When Co6Pd (space group P-3m1) is calculated with DFT (PBEsol), the density of states within about 0.4 eV of the Fermi level is 0.951 states/eV per atom, the spin polarisation near the Fermi level is -51.84 %, the shear modulus (Hill average) is 109.2 GPa, the Young's modulus (Hill average) is 284.0 GPa, the elastic constant C11 is 400.1 GPa and the elastic constant C12 is 181.9 GPa.

We ran HSE06 hybrid DFT on Ga<sub>3</sub>Cu<sub>11</sub> (space group No. 6) and found that its density of states within about 0.4 eV of the Fermi level is 0.240 states/eV per atom.

When Cd substituting for Tl in DyTl3 (space group Pm-3m) (1 in 24) is calculated with HSE12s (remark: doubtful: the cells may be in different spin or electronic states, so their differences needn't come from the stated change), the density of states within about 0.4 eV of the Fermi level is 0.290 states/eV per atom, the spin polarisation near the Fermi level is 1.91 %, the net spin moment of the cell is 41.03 μB and the largest spin moment on one atom is 5.115 μB.